DFT results

formula & symmetry & theory & result \\
\hline
Sr$_{9}$Sn$_{3}$O$_{2}$ & P-3m1 & r2SCAN meta-GGA & elastic stiffness C11 83.7 GPa; elastic stiffness C12 17.0 GPa; elastic stiffness C13 15.1 GPa; elastic stiffness C33 84.6 GPa; elastic stiffness C44 30.6 GPa; elastic stiffness C14 -2.9 GPa \\
Co2(OH)3Cl & C2/m & r2SCAN+U & elastic stiffness C11 97.9 GPa; elastic stiffness C12 53.8 GPa; elastic stiffness C13 36.5 GPa; elastic stiffness C22 90.3 GPa; elastic stiffness C23 31.9 GPa; elastic stiffness C33 108 GPa \\
TiTeSe$_{4}$ & Imma & r2SCAN+rVV10 & elastic stiffness C11 89.1 GPa; elastic stiffness C12 16.8 GPa; elastic stiffness C13 20.7 GPa; elastic stiffness C22 56.0 GPa; elastic stiffness C23 27.9 GPa; elastic stiffness C33 65.5 GPa \\
WRu$_{6}$Al$_{5}$ & Cmmm & r2SCAN meta-GGA & elastic stiffness C11 419 GPa; elastic stiffness C12 149 GPa; elastic stiffness C13 156 GPa; elastic stiffness C22 412 GPa; elastic stiffness C23 161 GPa; elastic stiffness C33 403 GPa \\
CsV$_{3}$O$_{8}$ (cesium trivanadate) & P2$_{1}$/m & r2SCAN meta-GGA & elastic stiffness C46 -0.5 GPa \\
V$_{12}$CuGe$_{3}$ & Pmmm & r2SCAN meta-GGA & elastic stiffness C11 281 GPa; elastic stiffness C12 96.3 GPa; elastic stiffness C13 101 GPa; elastic stiffness C22 316 GPa; elastic stiffness C23 99.9 GPa; elastic stiffness C33 289 GPa \\
Sc$_{7}$Sn$_{3}$ & Immm & r2SCAN meta-GGA & elastic stiffness C11 121 GPa; elastic stiffness C12 38.0 GPa; elastic stiffness C13 66.6 GPa; elastic stiffness C22 144 GPa; elastic stiffness C23 22.7 GPa; elastic stiffness C33 136 GPa \\
Mg$_{4}$NiZn$_{3}$ & P4/mmm & r2SCAN meta-GGA & elastic stiffness C11 84.5 GPa; elastic stiffness C12 58.7 GPa; elastic stiffness C13 56.5 GPa; elastic stiffness C33 79.4 GPa; elastic stiffness C44 62.7 GPa; elastic stiffness C66 63.6 GPa \\